First-principles data

Formula, Symmetry, Method, Electronic dielectric constant with a scissor shift to the HSE06 band gap, Static dielectric constant with the band gap corrected to the HSE06 value
FeSi-type RuSi, P213, "PBEsol, with the gap widened to HSE06's", 29.9, 45.7